gallium(III) antimonide in Pmmn | LDA (remark: doubtful: the cells may differ in a second way, such as a distortion that only some of them made, so their differences needn't come from the stated change) | unit cell volume (Z = 2) 90.90 Å³
HfInB in P-3m1 | r²SCAN | cell volume V 97.86 Å³ | number of atoms in the cell 6
ditin trioxide in P2₁/c | vdW-DF3-opt2 | conventional cell volume 307.2 Å³ | number of formula units Z 4 | volume per atom 15.36 Å³
BaCaBiH in P6̄m2 | r²SCAN | volume of the conventional unit cell (Z = 1) 118.3 Å³ | volume per atom 29.57 Å³